First-principles data

According to PBE, CuPt-ordered Ga2PAs has a conventional cell volume (hexagonal axes) of 267.0 Å³, a number of formula units Z of 3 and a volume per atom of 22.25 Å³.

At the PBE level, orthorhombic Zr2NbN3 (Cmmm) shows a unit cell volume of 280.4 Å³ and a number of formula units Z of 4.